| crystal | space group | functional | result |
|---|---|---|---|
| triclinic MgZn4Ga2 | #2 | r2SCAN meta-GGA | zinc 3d occupation number per atom 10; centroid of the occupied Zn 3d PDOS (EF = 0) -7.87 eV; gallium 4s occupation number per atom 1.6; centroid of the occupied Ga 4s PDOS (EF = 0) -6.30 eV; gallium 4p occupation number per atom 3.1; centroid of the occupied Ga 4p PDOS (EF = 0) -3.28 eV |
| triclinic Bi2AuF12 | #2 | r2SCAN+rVV10 | fluorine 2p occupation number per atom 5.5; centroid of the occupied F 2p PDOS (E_VBM = 0) -3.31 eV |
| monoclinic NiRu3As8 | #10 | r2SCAN meta-GGA | arsenic 4p occupation number per atom 3.3; centroid of the occupied As 4p PDOS (EF = 0) -4.19 eV |
| tetragonal LaSc2Au3 | #123 | r2SCAN meta-GGA | gold 5d occupation number per atom 9.6; centroid of the occupied Au 5d PDOS (EF = 0) -5.13 eV |
| C13H14Cl2N2Pb | P21/m | r2SCAN+rVV10 | nitrogen 2p occupation number per atom 3.6; centroid of the occupied N 2p PDOS (E_VBM = 0) -4.17 eV; hydrogen 1s occupation number per atom 0.7; centroid of the occupied H 1s PDOS (E_VBM = 0) -5.48 eV; lead 6s occupation number per atom 2.0; centroid of the occupied Pb 6s PDOS (E_VBM = 0) -5.65 eV |
| Ni(SeO3)2 | P21/c | r2SCAN+U | nickel 3d occupation number per atom 8.0; centroid of the occupied Ni 3d PDOS (E_VBM = 0) -3.78 eV; selenium 4p occupation number per atom 2.0; centroid of the occupied Se 4p PDOS (E_VBM = 0) -4.61 eV; oxygen 2p occupation number per atom 4.8; centroid of the occupied O 2p PDOS (E_VBM = 0) -2.79 eV |
| tetragonal Ba4Bi2S | #139 | r2SCAN+rVV10 | sulfur 3p occupation number per atom 5.5; centroid of the occupied S 3p PDOS (E_VBM = 0) -3.29 eV |
| K2Hg2Bi | Immm | r2SCAN+rVV10 | potassium 3p occupation number per atom 6.0; centroid of the occupied K 3p PDOS (EF = 0) -15.39 eV; mercury 5d occupation number per atom 10; centroid of the occupied Hg 5d PDOS (EF = 0) -7.56 eV; bismuth 6s occupation number per atom 1.9; centroid of the occupied Bi 6s PDOS (EF = 0) -10.77 eV |